Ta₂NbRh (space group P4₂/mmc) by DFT-r2SCAN => states at Fermi level with spin-orbit coupling 0.45 per eV per atom, cohesive energy with spin-orbit coupling 7.01 eV/atom